Computed values

Crystal & Symmetry & Functional & Remark & Result \\
\hline
W2RhCo & I4/mmm, no. 139 & MACE-MPA-0 (machine-learned potential) & - & unit cell volume 112.2 Å³; number of atoms in the cell 8; volume per atom 14.02 Å³ \\
AgMnSe2 & R3m, no. 160 & GGA-PBEsol & not the ground state & unit cell volume (hexagonal axes, 12 atoms) 244.5 Å³ \\
Hg3PaS2Cl6 & C2/m, no. 12 & r²SCAN+rVV10 & - & unit cell volume 661.0 Å³; number of formula units Z 2; volume per atom 27.54 Å³ \\
CsMgCl3 & P63/mmc, no. 194 & LDA & - & unit cell volume (10 atoms) 256.1 Å³; volume per atom 25.61 Å³ \\
BaTlSn & P63/mmc, no. 194 & r²SCAN & - & unit cell volume 428.6 Å³; number of formula units Z 4 \\
BaPdO2 & R-3, no. 148 & r²SCAN & - & unit cell volume (hexagonal axes) 1418 Å³; number of formula units Z 18; volume per atom 19.69 Å³ \\
Na2RuO3 & C2/m, no. 12 & GGA-PBEsol & - & unit cell volume (24 atoms) 267.1 Å³; volume per atom 11.13 Å³ \\
NbPt2Al & Fm-3m, no. 225 & GGA-PBEsol & - & unit cell volume 251.9 Å³; number of formula units Z 4 \\
SiC2F5 & C2/m & r²SCAN+rVV10 & - & unit cell volume (160 atoms) 2269 Å³ \\
Ag8GeS6 & Pna21 & revTPSS & it relaxed far from the starting structure & unit cell volume (Z = 4) 1159 Å³ \\
KNbF3 & Pm-3m & r²SCAN & - & unit cell volume 83.05 Å³; number of atoms in the cell 5 \\
Sc12Co5Al & Immm, no. 71 & r²SCAN & - & unit cell volume (Z = 2) 690.1 Å³ \\
Pd12PtCu6 & R-3, no. 148 & r²SCAN & - & unit cell volume (hexagonal axes, Z = 3) 795.7 Å³ \\
LiScNiSi & F-43m, no. 216 & Hartree-Fock & - & unit cell volume (Z = 4) 227.6 Å³; volume per atom 14.22 Å³ \\
Nb2Te3 & C2/m, no. 12 & GGA-PBEsol & - & unit cell volume 473.7 Å³; number of atoms in the cell 20 \\
Sr3Ge2As4 & C2/c, no. 15 & r²SCAN+rVV10 & - & unit cell volume (36 atoms) 976.7 Å³ \\
YAl15N16 & Pmm2, no. 25 & r²SCAN & - & unit cell volume 347.2 Å³; number of formula units Z 1 \\
MgZnO2 & Cm, no. 8 & MACE-MPA-0 (machine-learned potential) & - & unit cell volume 392.2 Å³; number of formula units Z 8; volume per atom 12.26 Å³ \\
TiMo2Al & F-43m, no. 216 & r²SCAN & - & unit cell volume 248.0 Å³; number of atoms in the cell 16 \\
In7P6As & Cm, no. 8 & GFN1-xTB (tight binding) & - & unit cell volume 750.5 Å³; number of formula units Z 2 \\
Nb3MoRu2 & P4/mmm, no. 123 & PET-OMat-S (machine-learned potential) & - & unit cell volume 98.33 Å³; number of atoms in the cell 6; volume per atom 16.39 Å³ \\
YOs2Ge2 & I4/mmm, no. 139 & r²SCAN & - & unit cell volume 177.4 Å³; number of atoms in the cell 10 \\
CaGaSi & P63/mmc & r²SCAN & - & unit cell volume 258.1 Å³; number of atoms in the cell 12 \\
Hf3Co4Ni2Si6 & Fmmm, no. 69 & GGA-PBEsol & - & unit cell volume 782.2 Å³; number of atoms in the cell 60 \\
Ag3Cu & Pm-3m & r²SCAN+D3(BJ) & - & unit cell volume 61.95 Å³; number of formula units Z 1 \\
B3 BeTe & - & HSEsol & - & unit cell volume 175.6 Å³; number of atoms in the cell 8 \\
Zr3Te2Se & R32, no. 155 & LDA & - & unit cell volume (hexagonal axes, Z = 3) 390.9 Å³ \\
TaNbTe8 & P422 & GGA-PBEsol & - & unit cell volume 287.9 Å³; number of formula units Z 1 \\
IrCo2Ga3 & P4/mmm, no. 123 & HSE03 & doubtful & unit cell volume 77.00 Å³; number of atoms in the cell 6 \\
Ca3Cu4 & Immm, no. 71 & r²SCAN & - & unit cell volume 305.3 Å³; number of formula units Z 2; volume per atom 21.81 Å³ \\
ZrSiN2O & Cm, no. 8 & GGA-PBE & - & unit cell volume 291.5 Å³; number of formula units Z 4; volume per atom 14.58 Å³ \\
Mn6Fe3Co2Ge & Cmmm & GGA-PBEsol & - & unit cell volume (Z = 2) 268.9 Å³ \\